{"formula": "rhombohedral ScPo (scandium polonide)", "sg": "R-3m", "xc": "r²SCAN, from the Fermi surface", "mean free-carrier plasma frequency ωpl [eV]": 3.00}